- HfCSi$_4$N$_8$ (space group Pm): PBEsol volume of the conventional unit cell 150.2 Å³, number of formula units Z 1
- TiO$_2$ (space group P4$_2$/nmc): PET-OMat-S+D3(BJ) (machine-learned potential) volume of the conventional unit cell (Z = 2) 59.13 Å³, volume per atom 9.855 Å³
- YAl2N3 (space group Cmc21): r2SCAN volume of the conventional unit cell (Z = 4) 297.8 Å³, volume per atom 12.41 Å³
- VTiHf$_2$O$_8$ (space group Cm): r2SCAN volume of the conventional unit cell (24 atoms) 314.1 Å³
- GaFe (space group P6$_3$/mmc): r2SCAN volume of the conventional unit cell 52.76 Å³, number of formula units Z 2, volume per atom 13.19 Å³
- GeSi3 (space group Cm): GFN1-xTB (tight binding) volume of the conventional unit cell 375.1 Å³, number of formula units Z 4, volume per atom 23.44 Å³
- Pb$_2$Fe$_4$Sr (space group I4/mcm): PBE volume of the conventional unit cell 562.2 Å³, number of formula units Z 4
- Ba2Cu3O4Cl2 (space group I4/mmm): optB86b-vdW volume of the conventional unit cell (22 atoms) 421.7 Å³
- ordered BeBr$_{1.5}$I$_{0.5}$ (space group Cm): r2SCAN+D3(BJ) volume of the conventional unit cell 347.5 Å³, number of atoms in the cell 12
- Sc2In2Al2GaN7 (space group Cm): PBEsol volume of the conventional unit cell (28 atoms) 298.0 Å³
- LiBO$_2$ (space group Pna2$_1$): r2SCAN+rVV10 volume of the conventional unit cell (Z = 4) 113.9 Å³
- Al<sub>4</sub>BiAs<sub>2</sub> (space group #1): PET-OMat-S (machine-learned potential) volume of the conventional unit cell (Z = 2) 328.3 Å³, volume per atom 23.45 Å³
- Pt$_3$K$_2$ (space group P6$_3$/mmc): r2SCAN+rVV10 volume of the conventional unit cell 240.6 Å³, number of atoms in the cell 10, volume per atom 24.06 Å³
- CaSnZnCdO4 (space group Pm): LDA volume of the conventional unit cell (8 atoms) 124.5 Å³
- NaInO (space group P4/mmm): PBE volume of the conventional unit cell (Z = 1) 53.25 Å³, volume per atom 17.75 Å³
- CuYOS (space group P4/nmm): PET-OMat-S (machine-learned potential) volume of the conventional unit cell 122.1 Å³, number of atoms in the cell 8
- LuScMgGe$_2$ (space group Cmmm): PBEsol volume of the conventional unit cell 393.0 Å³, number of formula units Z 4
- Rb2MgZnP2 (space group Ibam): r2SCAN+rVV10 volume of the conventional unit cell 597.8 Å³, number of formula units Z 4
- AgPd$_6$Hf (space group P4/mmm): r2SCAN volume of the conventional unit cell (Z = 1) 125.4 Å³, volume per atom 15.68 Å³
- La$_2$Sr$_2$O$_2$Te$_3$ (space group C2/m): MS0 volume of the conventional unit cell (18 atoms) 539.3 Å³
- ZnCd$_2$S$_3$ (space group I$\bar{4}$m2): PBE volume of the conventional unit cell (Z = 2) 287.9 Å³
- Ca2ZnWO6 (space group R3): HSE06 volume of the conventional unit cell (hexagonal axes) 359.4 Å³, number of atoms in the cell 30
- Zn2SSe (space group I-42d): Stillinger-Weber (force field) volume of the conventional unit cell 343.7 Å³, number of formula units Z 4, volume per atom 21.48 Å³
- Sn$_3$CGe$_2$ (space group Cm): vdW-DF-cx volume of the conventional unit cell 596.9 Å³, number of atoms in the cell 24